Computed values

Within HSE06, as a correction to r2SCAN+rVV10, a (010) slab of VGaI2Cl (space group Cmcm) (against: Si) is found to have a surface ionisation energy by HSE06 of 5.11 eV and a surface electron affinity by HSE06 of 2.37 eV. A (100) slab of GaClF2 (space group P2_1/c) was studied in HSE06, as a correction to r2SCAN+rVV10 (remark: the crystal distorts in a learned potential), where its surface ionisation energy by HSE06 equals 9.44 eV and its surface electron affinity by HSE06 equals 3.48 eV. Within HSE06, as a correction to r2SCAN+U+rVV10, a (001) slab of Ni3Se4O15 (space group C2/c) is found to have a surface ionisation energy by HSE06 of 7.83 eV and a surface electron affinity by HSE06 at the most stable face of 3.62 eV. Within HSE06, as a correction to r2SCAN+rVV10, a (100) slab of lead polonide (PbPo) (space group Fm-3m) (atoms: as cut) is found to have a surface ionisation energy by HSE06 of 4.49 eV and a surface electron affinity by HSE06 of 3.98 eV. A (101) slab of AlNaCs2P2 (space group Ibam) was studied in HSE06, as a correction to r2SCAN+rVV10, where its surface ionisation energy by HSE06 equals 3.32 eV and its surface electron affinity by HSE06 equals 1.07 eV. Within HSE06, as a correction to r2SCAN+rVV10, the (001) surface of alpha-PbO (space group P4/nmm) is found to have a surface ionisation energy by HSE06 of 4.45 eV and a surface electron affinity by HSE06 at the most stable face of 2.69 eV. A (11-20) slab of InHgPSe (space group R3m) was studied in HSE06, as a correction to r2SCAN+rVV10, where its surface ionisation energy by HSE06 equals 5.56 eV and its surface electron affinity by HSE06 at the most stable face equals 4.83 eV. A (0001) slab of Pb2Sb3O9Br (space group P-3) was studied in HSE06, as a correction to r2SCAN+rVV10, where its surface ionisation energy by HSE06 equals 7.63 eV and its surface electron affinity by HSE06 at the most stable face equals 4.71 eV.